Simulation summary

r2SCAN predicts that Zr2MoPt (P4/mmm) has a resistivity times mean free path along worst axis of 17.0 ×10⁻¹⁶ Ω m². r2SCAN+rVV10 predicts that In6IrSe2S (P1) has a resistivity times mean free path along worst axis of 123 ×10⁻¹⁶ Ω m². r2SCAN predicts that AgAu2Cd4 (R-3m) has a resistivity times mean free path along worst axis of 14.8 ×10⁻¹⁶ Ω m². r2SCAN predicts that CaPd6Au6 (Immm) has a resistivity times mean free path along worst axis of 15.9 ×10⁻¹⁶ Ω m². r2SCAN gives NbPt5Zn (P4/mmm) a resistivity times mean free path along worst axis of 47.4 ×10⁻¹⁶ Ω m². r2SCAN gives MgTa2Pd9 (P4/mmm) a resistivity times mean free path along worst axis of 70.2 ×10⁻¹⁶ Ω m². r2SCAN gives Mg4Pt15Zn (P4/mmm) a resistivity times mean free path along worst axis of 9.13 ×10⁻¹⁶ Ω m². r2SCAN gives LaIrIn4Ga (P4/mmm) a resistivity times mean free path along worst axis of 22.8 ×10⁻¹⁶ Ω m². r2SCAN predicts that La8Ni2Ru (C2/m) has a resistivity times mean free path along worst axis of 39.1 ×10⁻¹⁶ Ω m² and a spin polarisation of current of -4 %. r2SCAN gives parkerite (Ni3Bi2S2) a resistivity times mean free path along worst axis of 32.4 ×10⁻¹⁶ Ω m². r2SCAN predicts that Mg2PtSi (P63/mmc) has a resistivity times mean free path along worst axis of 55.7 ×10⁻¹⁶ Ω m². r2SCAN+U gives AgNiTc2O8 (C2/m) a resistivity times mean free path along worst axis of 125 ×10⁻¹⁶ Ω m² and a spin polarisation of current of -100 %. r2SCAN+rVV10 predicts that Ag2Pd3Te8 (C2/m) has a resistivity times mean free path along worst axis of 39.3 ×10⁻¹⁶ Ω m². r2SCAN predicts that Sc3NbPt12 (P4/mmm) has a resistivity times mean free path along worst axis of 23.3 ×10⁻¹⁶ Ω m². r2SCAN+rVV10 gives Sr2AgBi2 (C2/m) a resistivity times mean free path along worst axis of 245 ×10⁻¹⁶ Ω m². r2SCAN predicts that Sc2Nb4Al3C3 (C2/c) has a resistivity times mean free path along worst axis of 30.0 ×10⁻¹⁶ Ω m². r2SCAN predicts that Ca5Si3F (I4/mcm) has a resistivity times mean free path along worst axis of 101 ×10⁻¹⁶ Ω m² and a spin polarisation of current of -85 %. r2SCAN gives Cu2AuAl (I4/mmm) a resistivity times mean free path along worst axis of 12.0 ×10⁻¹⁶ Ω m². r2SCAN gives LaRh2Si2 (P4/nmm) a resistivity times mean free path along worst axis of 45.3 ×10⁻¹⁶ Ω m². r2SCAN gives CuZnF6 (P-31c) a resistivity times mean free path along worst axis of 64.8 ×10⁻¹⁶ Ω m² and a spin polarisation of current of 100 %. r2SCAN predicts that LaPt3Ge (P4mm) has a resistivity times mean free path along worst axis of 15.9 ×10⁻¹⁶ Ω m². r2SCAN gives Ca2Ir5B4 (Fmmm) a resistivity times mean free path along worst axis of 24.2 ×10⁻¹⁶ Ω m². r2SCAN gives ZrRh6Si4 (P-6m2) a resistivity times mean free path along worst axis of 22.1 ×10⁻¹⁶ Ω m². r2SCAN gives YSnSi (Cmcm) a resistivity times mean free path along worst axis of 30.5 ×10⁻¹⁶ Ω m².